crystal  space group  functional  isochoric molar heat capacity at 50 K [J/(mol K)]  isochoric molar heat capacity at 100 K [J/(mol K)]  isochoric molar heat capacity at 200 K [J/(mol K)]  isochoric molar heat capacity at 298 K [J/(mol K)]  isochoric molar heat capacity at 600 K [J/(mol K)]  isochoric molar heat capacity at 1000 K [J/(mol K)]
AlCrMgO$_{4}$ spinel  Imma  r2SCAN+U  4.9  25.9  82.6  119.0  157.5  168.0
Al$_{2}$CrGaS$_{6}$  C2/c  DFT (r2SCAN)  39  106  185  215  240  246
ScAu3  Pmmn  DFT (r2SCAN)  50.8  79.2  93.6  96.8  99.2  99.6
L12 Fe$_{3}$Ge  -  DFT (r2SCAN)  16.0  53.2  83.6  92.0  97.6  99.2
MgC2S2O6F6  R-3  r2SCAN+rVV10  66  126  209  265  355  394
pyrite-type silicon diphosphide (SiP2)  -  DFT (r2SCAN)  3.9  21.3  49.5  61.5  71.1  73.5
Al$_{3}$Ir  P6$_{3}$/mmc  DFT (r2SCAN)  17.6  44.8  75.6  87.2  96.4  98.4
RbMnSb  P4/nmm  r2SCAN+rVV10  37.5  60.0  70.5  72.9  74.4  74.7
Ca$_{5}$N$_{5}$Ta  Pbcm  DFT (r2SCAN)  31  100  185  223  258  268
MoSe$_{3}$TeW  P$\bar{6}$m2  r2SCAN+rVV10  35.4  86.4  127.8  139.2  147.0  148.8
Sr2FeF7  P21/c  r2SCAN+U  40  108  187  217  241  246
BCa$_{2}$HN$_{2}$  Pnma  DFT (r2SCAN)  12.6  42.0  78.0  98.4  127.8  139.8
AgBr$_{2}$Cs  Cmcm  r2SCAN+rVV10  68.0  88.8  96.8  98.4  99.6  99.6
Cl$_{7}$Dy$_{2}$Rb  Pnma  r2SCAN+rVV10  91  168  222  236  246  248
AuCuS$_{4}$  P2/c  DFT (r2SCAN)  37.2  78.0  119.4  134.4  145.2  148.2
PbSb2O6  P-31m  DFT (r2SCAN)  37.8  74.7  133.2  169.2  207.0  217.8
Hf$_{3}$N$_{4}$Sc$_{2}$  P$\bar{3}$m1  DFT (r2SCAN)  27.0  74.7  143.1  178.2  210.6  219.6
NZP-type Hf$_{2}$O$_{12}$P$_{3}$Rb  -  DFT (r2SCAN)  67  142  241  301  389  425
NaCu(SO4)F  C2/c  DFT (r2SCAN)  32.8  72.0  116.0  141.6  176.8  190.4
AgSbF6  R-3  DFT (r2SCAN)  58.4  99.2  144.0  166.4  189.6  196.0
β-lithium phosphate (Li3PO4)  -  DFT (r2SCAN)  8.8  35.2  92.0  128.0  173.6  188.8
Ga$_{3}$Ru  P4$_{2}$/mnm  DFT (r2SCAN)  28.8  62.4  86.8  93.6  98.0  99.2
La$_{2}$Rh$_{3}$Sn$_{5}$  Ibam  DFT (r2SCAN)  107  189  231  241  247  249
KLaNaO$_{5}$Ta  P4/nmm  DFT (r2SCAN)  42.3  95.4  154.8  182.7  211.5  219.6
MgO$_{6}$WZr  P4$_{2}$nm  DFT (r2SCAN)  21.6  62.1  130.5  167.4  206.1  217.8
kesterite Ag$_{2}$GeSe$_{4}$Zn  -  DFT (r2SCAN)  84.8  143.2  180.8  190.4  197.6  198.4
AsInO$_{3}$  R3m  DFT (r2SCAN)  22.0  47.0  79.0  96.5  116.0  121.5
Al$_{9}$Ir$_{2}$  P2$_{1}$/c  DFT (r2SCAN)  45  129  214  244  266  272
Au3SnP7  P21/m  DFT (r2SCAN)  75  138  210  240  265  271
bismuth disulfide (BiS$_{2}$)  C2/m  r2SCAN+rVV10  26.7  47.7  64.5  69.6  73.5  74.4
dysprosium chromite (DyCrO$_{3}$)  Pnma  r2SCAN+U  12.5  35.0  73.5  94.5  115.5  121.5
Na5ErMo4O16  I41/a  DFT (r2SCAN)  99  252  416  497  595  627